{"compound": "BaMoS4", "space_group": "I41/a", "system": "(001) surface", "method": "band alignment in G0W0 (on r2SCAN's bands)", "IP (G0W0, most stable surface) [eV]": 6.60, "E_vac − E_CBM (G_0W_0) [eV]": 4.52}